First-principles data

- Cd2Ga3CrO8 in R-3m, No. 166: r2SCAN + spin-orbit coupling magnetocrystalline anisotropy energy per unit volume -0.10 MJ/m³, magnetocrystalline anisotropy (MCA) -0.10 meV per magnetic atom
- TiZn13 in C2/m: r2SCAN plasma frequency 4.43 eV, RMS Fermi velocity 6.03 ×10⁵ m/s, interconnect figure of merit ρλ 17.3 ×10⁻¹⁶ Ω m², smallest intraband plasma frequency 3.90 eV, ωp,max 4.81 eV, resistivity × MFP along the best axis 15.4 ×10⁻¹⁶ Ω m²
- Sr3Ir2Ga3 in Cmcm, No. 63: r2SCAN occupation n_5d per Ir atom 8.3, band center ε_5d − EF of occupied Ir states -2.40 eV, occupation n_4s per Ga atom 1.5, band center ε_4s − EF of occupied Ga states -6.39 eV, occupation n_4p per Ga atom 2.4, band center ε_4p − EF of occupied Ga states -2.47 eV
- NaLiCuP in Pmn2_1, No. 31, V_{Cu}^0 center: r2SCAN vacancy-induced Δμ_tot 1 μ_B
- TaW2Ag in Fm-3m, No. 225: PET-MAD-S 1.6 (machine-learned potential) (remark: doubtful: the cell is unstable against strain in DFT) single-crystal elastic constant C11 184.8 GPa, single-crystal elastic constant C12 225.9 GPa, single-crystal elastic constant C44 109.0 GPa
- monoclinic NaSbS2 in C2/c, No. 15, initial symmetry C2/c: r2SCAN ΔE relative to C2/m -25.81 meV/atom
- CaPtN in P4_2/mmc, No. 131: r2SCAN-L volume 17.0 Å³ per atom
- TlLa2IO8 in C2/m, No. 12: r2SCAN EFG Vzz (Tl) -74.7 ×10²¹ V/m², asymmetry parameter η of the Tl EFG tensor 0.39, EFG Vzz (La) -12.8 ×10²¹ V/m², asymmetry parameter η of the La EFG tensor 0.44, La quadrupolar coupling magnitude 63.6 MHz, highest La NQR frequency 13.4 MHz
- BaSrCaAg in P4mm, No. 99: r2SCAN asymmetry parameter η of the Ba EFG tensor 0.00, asymmetry parameter η of the Sr EFG tensor 0.00
- NiZr2N2 in I4/mmm, No. 139, (001) face: r2SCAN r2SCAN energy change on adsorption of NH3 without dissociation -0.84 eV
- Mg2Cd3S3Se2 in R3m, +1.5% biaxial strain in the (0001) plane: PET-MAD-S 1.6+D3(BJ) (machine-learned potential) lowest ω_opt(Γ) (< 0 if imaginary) 28.83 1/cm
- Sc5NbCo6 in Immm: r2SCAN μ0M 0.17 T, electron spin polarisation at εF 40 %
- a-Si52C40N8 (ρ = 2.439 g/cm³): r2SCAN with HSE06's shift (remark: a learned potential made the glass; this method failed a lab check: refractive index) refractive index at 633 nm 2.825
- BaSrCaFeO5 in Imm2: OFR2 (remark: doubtful: the k-mesh, or the interpolation on it, may be too coarse) magnetic moment per atom 0.31 Bohr magnetons per atom
- Ca2Co5B4 in Fmmm, No. 69: r2SCAN ⟨ε2^inter⟩ (800–2500 nm) 29
- Nb8Fe in R-3, No. 148, (10-10) face: r2SCAN+rVV10 surface formation energy 2.51 J m-2
- SrRhCuGe2 in I-4m2, No. 119: r2SCAN EFG Vzz (Cu) 1.76 ×10²¹ V/m², asymmetry parameter η of the Cu EFG tensor 0.00, Cu quadrupolar coupling magnitude 9.38 MHz, highest Cu NQR frequency 4.69 MHz, EFG Vzz (Ge) 8.13 ×10²¹ V/m², asymmetry parameter η of the Ge EFG tensor 0.69
- MgHgZn2S4 in R3m, (11-20) surface, 7.8 Å film: PBEsol surface electron affinity χ 3.97 eV
- C6H4Ag2N8 in Pna21: r2SCAN+rVV10 Pugh's ratio B/G 3.59, longitudinal elastic wave velocity (vl) 3.58 km s⁻¹, transverse elastic wave velocity vt 1.61 km s⁻¹, average sound velocity 1.82 km s⁻¹, Debye temperature 244 K, minimal lattice thermal conductivity (k_min) 0.77 W m-1 K-1
- VNi6Pd in P4/mmm: r2SCAN EFG Vzz (V) -1.74 ×10²¹ V/m², asymmetry parameter η of the V EFG tensor 0.00, V quadrupolar coupling magnitude 2.18 MHz, highest V NQR frequency 0.468 MHz, EFG Vzz (Pd) 0.31 ×10²¹ V/m², asymmetry parameter η of the Pd EFG tensor 0.00
- HgZnS2 in Pmn21: r2SCAN + spin-orbit coupling (remark: The undoped crystal's own electrons and holes change the coefficient by 10 μV/K or more up to 10¹⁸ per cm³ at 900 K, and the second set's often at heavier doping and lower temperature too. Those values hang on the gap, and on giving electrons and holes the same relaxation time. r2SCAN usually makes a gap too narrow. HSE06 gives these bands a gap of 1.48 eV) Seebeck coefficient along a at zero doping and T = 600 K -245 μV/K, Seebeck coefficient along a at zero doping and T = 900 K -171 μV/K, intrinsic Sbb(600 K) -734 μV/K, intrinsic Sbb(900 K) -479 μV/K, Seebeck tensor component Scc at 600 K without doping -555 μV/K, Seebeck tensor component Scc at 900 K without doping -356 μV/K
- NbNi2Zn in P4/mmm, No. 123: LDA (VWN) computed electronic band gap 0.00 eV
- SrYSi3 in Cmcm, No. 63: r2SCAN imaginary part of the interband dielectric function at 3 eV 12, imaginary part of the interband dielectric function at 5 eV 9.2
- Ca5Cu3 in P4/mmm, No. 123: r2SCAN volume 26.8 Å³ per atom